Computed values

RuCu₂O₂F₄ (space group C2/m) by r2SCAN => volume of the unit cell 253.8 Å³, number of atoms in the cell 18, volume per atom 14.10 Å³
BaPt₅ (space group P6/mmm) by r2SCAN => cell volume V 116.3 Å³, number of formula units Z 1
Sr₂MgSe₃ (space group P3̄m1) by LDA => volume of the conventional unit cell 152.8 Å³, number of atoms in the cell 6
Sc3Co2 (space group R-3) by r2SCAN => unit cell volume (hexagonal axes, Z = 9) 801.9 Å³, volume per atom 17.82 Å³
La₂Rh₅B₄ (space group Fmmm) by r2SCAN => volume of the unit cell (Z = 4) 627.4 Å³
HfZr₂Co₆Sn₃ (space group Immm) by r2SCAN+rVV10 => cell volume (Z = 2) 362.1 Å³
Sr₂AgMoO₆ (space group P2₁/c) by r2SCAN => unit-cell volume 270.8 Å³, number of atoms in the cell 20, volume per atom 13.54 Å³
PbIn₂Zr₂O₄ (space group P3̄m1) by PBEsol => conventional cell volume (Z = 1) 186.9 Å³, volume per atom 20.77 Å³
KAlS2 (space group I-42d) by r2SCAN+rVV10 => volume of the unit cell (16 atoms) 391.3 Å³
Ti₃NiS₆ (space group R3̄) by SevenNet-0 (machine-learned potential) => unit cell volume (hexagonal axes, Z = 3) 506.8 Å³
VSb3S8 (space group R-3m) by r2SCAN+D3(BJ) => cell volume (hexagonal axes) 802.8 Å³, number of atoms in the cell 36
Cs2CuAgO2 (space group Fmmm) by vdW-DF3-opt1 => unit cell volume 1183 Å³, number of atoms in the cell 48
beta-GaSe (space group P63/mmc) by RPBE+D3 => volume of the conventional unit cell 203.9 Å³, number of formula units Z 4
Nb₄P₂O (space group P6̄m2) by PBE => volume of the conventional unit cell 111.8 Å³, number of formula units Z 1
Mn2Ir2Al (space group I4/mmm) by r2SCAN => conventional cell volume 138.9 Å³, number of formula units Z 2, volume per atom 13.89 Å³
thionyl chloride (SOCl₂) (space group P1̄) by r2SCAN+rVV10 => volume of the unit cell 185.0 Å³, number of formula units Z 2